r2SCAN meta-GGA predicts that triclinic La₄CoSi (space group P1̄, #2) has a volume per atom of 29 Å³ per atom. PBEsol+DMFT gives tetragonal RbMnAs (space group P4/nmm, #129) (remark: doubtful: this method may have relaxed the cell to another structure than the given one) a maximum long-time d-shell magnetic moment in the paramagnetic phase of 4.329 μB and a max. d-shell μ_inst of 4.415 μB. r2SCAN meta-GGA predicts that orthorhombic VSi₂ (space group Fddd, #70) has an elastic constant C44 of 121 GPa, an elastic constant C55 of 151 GPa and an elastic constant C66 of 160 GPa. HSE06 hybrid DFT gives tetragonal BiF₄ (space group I4/mmm, #139) a theoretical VBM–CBM gap of 2.4 eV.